r2SCAN gives Li2YMnSe4 (P2/m) a distance to the convex hull of 49 meV per atom, a cohesive energy per atom of 4.02 eV per atom, a DOS at EF of 0.23 per eV per atom, a bare electronic specific heat coefficient γ of 4.32 mJ/(mol K²) and a density of 4.65 g/cm3. r2SCAN gives triclinic CaIrBO5 (P-1) a distance to the convex hull of 79 meV per atom, a cohesive energy per atom of 5.70 eV per atom, a DOS at EF of 0.19 per eV per atom, a bare electronic specific heat coefficient γ of 3.52 mJ/(mol K²), a density of 6.45 g/cm3 and a formation energy E_f calculated with spin–orbit coupling (SOC) of -2.019 eV per atom. r2SCAN gives tetragonal HfCd (P4/nmm) a distance to the convex hull of 0.0 meV per atom, a cohesive energy per atom of 3.81 eV per atom, a DOS at EF of 0.50 per eV per atom, a bare electronic specific heat coefficient γ of 2.38 mJ/(mol K²), a density of 11.34 g/cm3 and a formation energy E_f calculated with spin–orbit coupling (SOC) of -0.094 eV per atom. r2SCAN gives orthorhombic Cu2O3 (dicopper trioxide) (Fdd2) an entropy of lattice vibrations at 50 K of 4.0 J/(mol K), an entropy of lattice vibrations at 100 K of 18.5 J/(mol K), an entropy of lattice vibrations at 200 K of 53.0 J/(mol K), an entropy of lattice vibrations at 298 K of 85.0 J/(mol K), an entropy of lattice vibrations at 600 K of 158.5 J/(mol K) and an entropy of lattice vibrations at 1000 K of 218.5 J/(mol K). r2SCAN, quasi-harmonic to first order, at constant pressure, with the electrons' part, if any predicts that tetragonal KLiTe (P4/nmm) has a heat capacity at constant pressure at 300 K (r2SCAN) of 73.2 J/(mol K). r2SCAN+rVV10 gives monoclinic FeZnSb6 (C2/m) a distance to the convex hull of 108 meV per atom, a cohesive energy per atom of 2.84 eV per atom, a DOS at EF of 0.48 per eV per atom, a bare electronic specific heat coefficient γ of 9.12 mJ/(mol K²), a density of 6.92 g/cm3 and a formation energy E_f calculated with spin–orbit coupling (SOC) of 0.087 eV per atom. r2SCAN, quasi-harmonic to first order, at constant pressure, with the electrons' part, if any predicts that orthorhombic MnCoZn2 (Immm) has a heat capacity at constant pressure at 300 K (r2SCAN) of 96.4 J/(mol K). r2SCAN predicts that orthorhombic Ce3Tl5 (Cmcm) has a distance to the convex hull of 0.0 meV per atom, a cohesive energy per atom of 3.24 eV per atom, a DOS at EF of 0.70 per eV per atom, a bare electronic specific heat coefficient γ of 13.20 mJ/(mol K²), a density of 10.23 g/cm3 and a formation energy E_f calculated with spin–orbit coupling (SOC) of -0.497 eV per atom. r2SCAN gives tetragonal Ca8AgN4 (I4/m) a distance to the convex hull of 71 meV per atom, a cohesive energy per atom of 3.74 eV per atom, a DOS at EF of 0.24 per eV per atom, a bare electronic specific heat coefficient γ of 7.3 mJ/(mol K²) and a density of 2.88 g/cm3. PBEsol+DMFT gives trigonal Rh2In3 (P-3m1) a coefficient of the T-linear term in the electronic heat capacity of 8.295 mJ/(mol K²). r2SCAN gives Hf3Co8Zn (R3m) a distance to the convex hull of 9 meV per atom, a cohesive energy per atom of 5.10 eV per atom, a DOS at EF of 0.97 per eV per atom, a bare electronic specific heat coefficient γ of 27.5 mJ/(mol K²), a density of 11.23 g/cm3 and a formation energy E_f calculated with spin–orbit coupling (SOC) of -0.238 eV per atom. PBEsol+DMFT gives VSiO2 (R-3m) a coefficient of the T-linear term in the electronic heat capacity of 11.872 mJ/(mol K²). r2SCAN gives orthorhombic NbNiB2 (Pnma) an isochoric heat capacity CV at T = 50 K of 5.6 J/(mol K), an isochoric heat capacity CV at T = 100 K of 25.2 J/(mol K), an isochoric heat capacity CV at T = 200 K of 54.4 J/(mol K), an isochoric heat capacity CV at T = 298 K of 72.0 J/(mol K), an isochoric heat capacity CV at T = 600 K of 90.8 J/(mol K) and an isochoric heat capacity CV at T = 1000 K of 96.4 J/(mol K). a learned potential, harmonic, at constant volume, without any electrons' part, on a structure that the potential relaxed and DFT didn't predicts that monoclinic Na2Lu4Si8PN17 (Cm) has a harmonic vibrational heat capacity at T = 298 K using a machine-learning force field (MLFF) of 499 J/(mol K). r2SCAN gives La3Mg3Pd2Pt (P-62m) a distance to the convex hull of 9 meV per atom, a cohesive energy per atom of 4.18 eV per atom, a DOS at EF of 0.79 per eV per atom, a bare electronic specific heat coefficient γ of 16.65 mJ/(mol K²), a density of 6.94 g/cm3 and a formation energy E_f calculated with spin–orbit coupling (SOC) of -0.748 eV per atom. r2SCAN predicts that rhombohedral Mg16MoAl12 (R3m) has a distance to the convex hull of 77 meV per atom, a cohesive energy per atom of 2.61 eV per atom, a DOS at EF of 0.35 per eV per atom, a bare electronic specific heat coefficient γ of 24.1 mJ/(mol K²) and a density of 2.41 g/cm3.